Calculated properties

With r2SCAN+U, we obtain for Mg3Ni3MnO8 (R-3m) a bulk modulus divided by modulus of rigidity of 1.60, a longitudinal sound velocity of 7.89 km s⁻¹, a shear wave velocity of 4.60 km s⁻¹, an average elastic wave velocity vm of 5.11 km s⁻¹, a Debye temperature (ΘD) of 712 K and a theoretical minimum κL of 2.1 W/(m K).

With HSE06, we obtain for Ra2PmPtO6 (Fm-3m) (remark: 4f levels left out) a calculated band gap in one spin channel of 4.16 eV.

With r²SCAN, we obtain for Mg3CoPd2In3 (P-62m) a worst-axis ρ0λ of 23.7 ×10⁻¹⁶ Ω m².

With r2SCAN+U, at the ground state's structure, we obtain for LaMg2PN4 (I-42m) an estimated energy of the trivalent cerium 5d state below the bottom of the conduction band of 0.55 eV.